DFT (r2SCAN) gives AgInAl5 in P4/mmm a unit cell volume (7 atoms) of 134.2 Å³.
DFT (r2SCAN) gives Er2ZrNi2 in R-3 a volume of the conventional unit cell (hexagonal axes, Z = 9) of 909.0 Å³.